r2SCAN+rVV10 with HSE06 band edges predicts that the CuAu-type NbIr(100)/mullite-type Bi2Al4O9(010) contact (remark: this method failed a lab check: a barrier's change between two metals on one substrate) has an electron barrier of 0.43 eV and a hole barrier of 3.43 eV.
r2SCAN with HSE06 band edges predicts that Ag3Sn on ZnO(0001) (remark: this method failed its lab check) has an electron barrier of -0.25 eV and a hole barrier of 2.75 eV.
r2SCAN+rVV10 with HSE06 band edges predicts that a Pt(001) coating on rock salt-structured MgO(110) has an electron barrier of 3.65 eV.
r2SCAN with HSE06 band edges gives the Pd2B/AlN(000-1) contact (remark: this method failed its lab check) an electron barrier of 2.38 eV and a hole barrier of 3.23 eV.
r2SCAN+rVV10 with HSE06 band edges predicts that the hexagonal MoC(11-20)/orthorhombic BeSiN2(010) contact (remark: this method failed a lab check: a barrier's change between two metals on one substrate) has an electron barrier of 2.90 eV and a hole barrier of 3.60 eV.
In the lab, Mo on GaAs shows a Schottky barrier for electrons of 0.98 eV (298 K, sputtered contact, as-deposited, heavily doped n-type, C-V) and a Schottky barrier for holes of 0.575 eV (p++ heavily doped). r2SCAN with HSE06 band edges predicts that the Mo/GaAs(110) contact (remark: this method failed a lab check: a barrier's change between two contacts on one III–V crystal; this method failed a lab check: a barrier's change between two nitrides or other such compounds on Si or Ge) has an electron barrier of 0.431 eV and a hole barrier of 0.794 eV.
r2SCAN with HSE06 band edges predicts that Fe3Pt on 3C-SiC(001) (remark: this method failed its lab check) has an electron barrier of 0.36 eV and a hole barrier of 1.86 eV.
r2SCAN+rVV10 with HSE06 band edges gives the tetragonal TaRu(101)/SiC(110) [F-43m] contact (remark: this method failed a lab check: a barrier's change between two metals on one substrate) an electron barrier of 0.97 eV and a hole barrier of 1.25 eV.
r2SCAN+rVV10 with HSE06 band edges gives the hexagonal TaSi2(10-10)/orthorhombic Ag2SiO3(010) contact (remark: this method failed a lab check: a barrier's change between two metals on one substrate) an electron barrier of 0.642 eV and a hole barrier of 1.38 eV.
r2SCAN+rVV10 with HSE06 band edges predicts that the tetragonal W2B(001)/hexagonal MoSe2(0001) contact (remark: this method failed a lab check: a barrier's change between two metals on one substrate) has an electron barrier of 0.574 eV and a hole barrier of 0.827 eV.
r2SCAN+rVV10 with HSE06 band edges predicts that the cubic TbHg(110)/monoclinic BaBiO3(111) contact (remark: this method failed a lab check: a barrier's change between two metals on one substrate; 4f levels left out) has an electron barrier of -0.436 eV and a hole barrier of 1.02 eV.
r2SCAN+rVV10 with HSE06 band edges gives the cubic HfN(100)/tetragonal Dy2O2Te(103) contact (remark: this method failed a lab check: a barrier's change between two metals on one substrate; 4f levels left out) an electron barrier of 0.01 eV and a hole barrier of 1.66 eV.
r2SCAN+rVV10 with HSE06 band edges gives the cubic Mo3Ga(100)/rhombohedral Fe2O3(10-11) contact (remark: this method failed a lab check: a barrier's change between two metals on one substrate) an electron barrier of 1.08 eV and a hole barrier of 2.36 eV.
r2SCAN with HSE06 band edges predicts that AuGa2 on AlGaSb2(110) (remark: this method failed a lab check: a barrier's change between two contacts on one III–V crystal; this method failed a lab check: a barrier's change between two nitrides or other such compounds on Si or Ge) has an electron barrier of 0.402 eV and a hole barrier of 0.446 eV.
r2SCAN+rVV10 with HSE06 band edges gives the hexagonal Pt2B(10-10)/tetragonal AgInS2(103) contact (remark: this method failed a lab check: a barrier's change between two metals on one substrate) an electron barrier of 0.434 eV and a hole barrier of 1.02 eV.
r2SCAN+rVV10 with HSE06 band edges predicts that Fm-3m ScSe(100) on Pnma TaVO5(100) (remark: this method failed a lab check: a barrier's change between two metals on one substrate) has an electron barrier of 0.0239 eV and a hole barrier of 3.47 eV.
r2SCAN+rVV10 with HSE06 band edges gives the hexagonal Ta2GaC(0001)/cubic SrO(100) contact (remark: this method failed a lab check: a barrier's change between two metals on one substrate) an electron barrier of 0.506 eV and a hole barrier of 4.27 eV.
r2SCAN with HSE06 band edges predicts that the ZrNi2Ga/ZnO(000-1) contact (remark: this method failed its lab check) has an electron barrier of -0.12 eV and a hole barrier of 2.62 eV.
r2SCAN with HSE06 band edges predicts that the CaAg/Si(110) contact (remark: this method failed its lab check) has an electron barrier of 0.57 eV and a hole barrier of 0.55 eV.
r2SCAN with HSE06 band edges gives the RhO2/InAlP2(001) contact (remark: this method failed its lab check) an electron barrier of 1.81 eV and a hole barrier of 0.43 eV.
r2SCAN+rVV10 with HSE06 band edges predicts that the face-centered cubic Pt(111)/wolframite-type ZnWO4(010) contact (remark: this method failed a lab check: a barrier's change between two metals on one substrate) has an electron barrier of 1.19 eV and a hole barrier of 3.16 eV.
r2SCAN with HSE06 band edges gives the TiSi/AlGaN2(10-10) contact (remark: this method failed its lab check) an electron barrier of 1.64 eV and a hole barrier of 2.55 eV.
r2SCAN with HSE06 band edges gives the Nb5Sb4/CdSe(0001) contact (remark: this method failed its lab check) an electron barrier of -0.19 eV and a hole barrier of 1.61 eV.
r2SCAN+rVV10 with HSE06 band edges predicts that the AlB2-type ThNi2(10-11)/tetragonal Sr2ZnN2(110) contact (remark: this method failed a lab check: a barrier's change between two metals on one substrate) has an electron barrier of -0.01 eV and a hole barrier of 1.63 eV.